LiBe2AlO4 (space group P3m1) by r²SCAN → volume 7.4 A^3/atom
tetragonal Sr₂MgAu₃Sb₄ (space group P4̄m2) by r2SCAN+rVV10 → C_abs/V of a small sphere in water (400–700 nm) 12 μm²/μm³, C_abs/V of a small sphere in water (700–1350 nm) 8.3 μm²/μm³